First-principles data

KReI₆ in P1̄
functional: r²SCAN+rVV10
ρ: 5.44 g/cm³
atomisation energy per atom: 2.61 eV per atom
DOS at the Fermi level: 0.082 per eV per atom

rubidium tetrabromoaurate (RbAuBr₄) in P2₁/c
functional: r²SCAN+rVV10
ρ: 5.11 g/cm³
atomisation energy per atom: 2.62 eV per atom
observed: RbAuBr4 (phase not stated): density 4.92 g/cm³ (pycnometry)

Lu₂Ti₂O₅Se₂ in I4/mmm
functional: r²SCAN
ρ: 6.67 g/cm³
formation energy with respect to competing phases: 6 meV atom⁻¹
atomisation energy per atom: 6.42 eV per atom

beryllium carbonate (BeCO₃) in R3̄c, spin-paired calculation
functional: PBE
ρ: 3.12 g/cm³
atomisation energy per atom: 5.81 eV per atom